According to SevenNet-0 (machine-learned potential), Cs₂CuBiF₆ (#123) has a conventional cell volume of 212.6 Å³ and a number of atoms in the cell of 10. According to r²SCAN+rVV10, LaI₂Br (#63) has a conventional cell volume of 3708 Å³ and a number of formula units Z of 20. According to r²SCAN, LuPt₅ (#65) has a conventional cell volume (12 atoms) of 195.0 Å³. According to GGA-PBEsol, In₂Ga₃AlP₆ (#156) has a conventional cell volume (12 atoms) of 262.4 Å³. According to r²SCAN, Cu₂TiO₅ (#1) has a conventional cell volume (80 atoms) of 892.0 Å³. At the GGA-PBEsol level, Ba₃SrTa₂S₉ (#164) shows a conventional cell volume of 396.4 Å³ and a number of atoms in the cell of 15. According to GGA-PBE, MnP-type PtGe (Pnma) has a conventional cell volume (Z = 4) of 136.5 Å³ and a volume per atom of 17.07 Å³. According to r²SCAN+rVV10, SrZnPBr (#166) has a conventional cell volume (hexagonal axes) of 614.4 Å³, a number of atoms in the cell of 24 and a volume per atom of 25.60 Å³. At the r²SCAN+rVV10 level, MnGa2 (P4/mmm) shows a conventional cell volume (3 atoms) of 48.30 Å³. At the r²SCAN level, PZT 50/50 (#99) shows a conventional cell volume (10 atoms) of 135.8 Å³ and a volume per atom of 13.58 Å³. According to MS2, RbTi₂(PO₄)₃ (#167) has a conventional cell volume (hexagonal axes, 108 atoms) of 1422 Å³. At the MACE-MPA-0 (machine-learned potential) level, CdZn₄S₄Se (#160) shows a conventional cell volume (hexagonal axes) of 661.8 Å³ and a number of atoms in the cell of 30. At the r²SCAN level, Ag₂HgSiO₄ (#42) shows a conventional cell volume of 459.8 Å³ and a number of formula units Z of 4. At the r²SCAN level, Mg₁₄AlBi (#38) shows a conventional cell volume of 724.8 Å³ and a number of formula units Z of 2. According to HSEsol, LiGdHg7Cd7Te8Se8 (P1) has a conventional cell volume (32 atoms) of 992.3 Å³. At the r²SCAN+rVV10 level, selenium monoxide (#152) shows a conventional cell volume of 517.9 Å³, a number of formula units Z of 12 and a volume per atom of 21.58 Å³.